Computed values

Q: What does r2SCAN give for Ba4Ti3O10 (Fmm2)?
A: The u_rms(O) along a at 298 K is 0.083 angstrom, the u_rms(O) along b at 298 K is 0.080 angstrom and the u_rms of O along c at 298 K is 0.084 angstrom.

Task: estimate the r2SCAN result for LaYS3 (P21/m, #11).
Answer: u_rms(S) along a at 298 K 0.093 angstrom, u_rms(S) along b at 298 K 0.089 angstrom and u_rms of S along c at 298 K 0.092 angstrom

Task: estimate the r2SCAN result for EuCuSF (P4/nmm, #129).
Answer: u_rms of Eu along c at 298 K 0.090 angstrom, u_rms of Eu perpendicular to c at 298 K 0.086 angstrom, u_rms of Cu along c at 298 K 0.125 angstrom, u_rms of Cu perpendicular to c at 298 K 0.142 angstrom, u_rms of S along c at 298 K 0.097 angstrom and u_rms of S perpendicular to c at 298 K 0.093 angstrom

Task: estimate the r2SCAN result for ErAgW2O8 (C2/m, #12).
Answer: u_rms(Ag) along a at 298 K 0.127 angstrom, u_rms(Ag) along b at 298 K 0.217 angstrom, u_rms of Ag along c at 298 K 0.118 angstrom, u_rms(Er) along a at 298 K 0.068 angstrom, u_rms(Er) along b at 298 K 0.073 angstrom and u_rms of Er along c at 298 K 0.073 angstrom

Q: What does r2SCAN give for YScTeO6 (P-31c, #163)?
A: The u_rms of Y along c at 298 K is 0.063 angstrom, the u_rms of Y perpendicular to c at 298 K is 0.072 angstrom, the u_rms of Sc along c at 298 K is 0.089 angstrom, the u_rms of Sc perpendicular to c at 298 K is 0.061 angstrom, the u_rms of Te along c at 298 K is 0.061 angstrom and the u_rms of Te perpendicular to c at 298 K is 0.053 angstrom.

Q: What does r2SCAN give for Ca2MgPd2 (Immm, #71)?
A: The u_rms(Ca) along a at 298 K is 0.112 angstrom, the u_rms(Ca) along b at 298 K is 0.106 angstrom, the u_rms of Ca along c at 298 K is 0.101 angstrom, the u_rms(Mg) along a at 298 K is 0.101 angstrom, the u_rms(Mg) along b at 298 K is 0.102 angstrom and the u_rms of Mg along c at 298 K is 0.122 angstrom.

Task: estimate the r2SCAN result for PdGeF6 (R-3, #148).
Answer: u_rms of Pd along c at 298 K 0.084 angstrom, u_rms of Pd perpendicular to c at 298 K 0.085 angstrom, u_rms of Ge along c at 298 K 0.076 angstrom, u_rms of Ge perpendicular to c at 298 K 0.080 angstrom, u_rms of F along c at 298 K 0.116 angstrom and u_rms of F perpendicular to c at 298 K 0.110 angstrom

Task: estimate the r2SCAN result for La2HfO5 (Pnma, #62).
Answer: u_rms(La) along a at 298 K 0.072 angstrom, u_rms(La) along b at 298 K 0.063 angstrom, u_rms of La along c at 298 K 0.074 angstrom, u_rms(Hf) along a at 298 K 0.064 angstrom, u_rms(Hf) along b at 298 K 0.057 angstrom and u_rms of Hf along c at 298 K 0.063 angstrom

Task: estimate the r2SCAN result for olivine-type Mn2GeSe4.
Answer: u_rms(Mn) along a at 298 K 0.125 angstrom, u_rms(Mn) along b at 298 K 0.127 angstrom, u_rms of Mn along c at 298 K 0.121 angstrom, u_rms(Ge) along a at 298 K 0.102 angstrom, u_rms(Ge) along b at 298 K 0.104 angstrom and u_rms of Ge along c at 298 K 0.085 angstrom

Task: estimate the r2SCAN+U result for BaCaFeF7 (P2/c).
Answer: u_rms(Fe) along a at 298 K 0.088 angstrom, u_rms(Fe) along b at 298 K 0.090 angstrom, u_rms of Fe along c at 298 K 0.081 angstrom, u_rms(F) along a at 298 K 0.126 angstrom, u_rms(F) along b at 298 K 0.130 angstrom and u_rms of F along c at 298 K 0.124 angstrom

Q: What does r2SCAN+U give for Rb2MnU3O11 (R-3c)?
A: The u_rms of O along c at 298 K is 0.097 angstrom and the u_rms of O perpendicular to c at 298 K is 0.094 angstrom.

Q: What does r2SCAN+U+rVV10 give for Fe(N2H5)2(SO4)2 (P-1, #2)?
A: The u_rms(O) along a at 298 K is 0.128 angstrom and the u_rms(O) along b at 298 K is 0.124 angstrom.